Computed values

monoclinic NpLaSr$_2$P$_4$ (space group P2/m) / r²SCAN+rVV10 / plasma frequency 1.51 eV / rms Fermi velocity 3.22 ×10⁵ m/s / resistivity times mean free path 78.9 ×10⁻¹⁶ Ω m² / lowest plasma frequency 0.17 eV / highest plasma frequency 2.18 eV / resistivity times mean free path along best axis 43.6 ×10⁻¹⁶ Ω m²
orthorhombic Pd$_2$K$_3$H$_4$ (space group Cmcm) / DFT-r2SCAN / plasma frequency 3.58 eV / rms Fermi velocity 7.09 ×10⁵ m/s / resistivity times mean free path 28.3 ×10⁻¹⁶ Ω m² / lowest plasma frequency 2.28 eV / highest plasma frequency 5.17 eV / resistivity times mean free path along best axis 14.3 ×10⁻¹⁶ Ω m²
AuIr2Te4 (space group Fd-3m) / r²SCAN+rVV10 / plasma frequency 2.55 eV / rms Fermi velocity 3.55 ×10⁵ m/s / resistivity times mean free path 28.8 ×10⁻¹⁶ Ω m²
La3GeSb (space group Cmcm) / r²SCAN+rVV10 / plasma frequency 2.32 eV / rms Fermi velocity 3.08 ×10⁵ m/s / resistivity times mean free path 30.6 ×10⁻¹⁶ Ω m² / lowest plasma frequency 1.94 eV / highest plasma frequency 2.71 eV / resistivity times mean free path along best axis 23.4 ×10⁻¹⁶ Ω m²